DFT results

## rhombohedral Zn₅Cd₂S₆Se [R3m]
SevenNet-l3i5 (machine-learned potential) results
unit cell volume (hexagonal axes, Z = 3): 935.4 Å³

## CuGa2AsSe2 [I-4m2]
r2SCAN results
volume of the unit cell (12 atoms): 265.8 Å³

## orthorhombic AsTaF₈ [Cmmm]
PBE+D3(BJ) results
unit cell volume: 304.1 Å³
number of formula units Z: 2

## rhombohedral lithium cobalt nickel oxide Li₄Co₃NiO₈ [R3̄m]
PET-OMat-S (machine-learned potential) results
conventional cell volume (hexagonal axes, Z = 3): 398.0 Å³

## orthorhombic intermetallic EuPdIn [Pnma]
PBE results
cell volume V (12 atoms): 289.2 Å³

## hexagonal intermetallic NbRuCo [P6₃/mmc]
r2SCAN+rVV10 results
volume of the unit cell (Z = 2): 81.06 Å³

## rhombohedral lanthanum iron hydride La₃Fe₂H₁₅ [R3m]
r2SCAN results
cell volume (hexagonal axes, 60 atoms): 568.8 Å³

## trigonal Pd₃P₂S₈ [P3̄m1]
PET-OMat-S+D3(BJ) (machine-learned potential) results
cell volume V: 281.4 Å³
number of atoms in the cell: 13
volume per atom: 21.65 Å³

## monoclinic GaIn₂P₂Sb [Cm]
r2SCAN results
unit cell volume: 318.9 Å³
number of atoms in the cell: 12

## tetragonal lead tin selenide Pb₄SnSe₅ [I4/mmm]
PBEsol results
unit cell volume (Z = 2): 559.5 Å³

## Nb [Im-3m]
EAM (force field) results
unit cell volume (2 atoms): 36.20 Å³
volume per atom: 18.10 Å³

## orthorhombic intermetallic Ta₆Cr₂MoCo₃ [Immm]
SevenNet-l3i5 (machine-learned potential) results
cell volume V (24 atoms): 357.8 Å³

## trigonal intermetallic NbTa₂ [P3̄m1]
PBEsol results
unit cell volume: 52.88 Å³
number of formula units Z: 1
volume per atom: 17.63 Å³

## tetragonal cobalt nickel germanide Co₄Ni₁₅Ge [P4/mmm]
r2SCAN results
volume of the unit cell: 214.8 Å³
number of formula units Z: 1

## rhombohedral AuSbO₂ [R3̄m]
HSE06 results
unit cell volume (hexagonal axes, Z = 3): 193.5 Å³
volume per atom: 16.13 Å³

## tetragonal lithium cadmium strontium hydride Li₂CdSrH₆ [P4/mmm]
PET-OMat-S (machine-learned potential) results
volume of the conventional unit cell (Z = 1): 98.65 Å³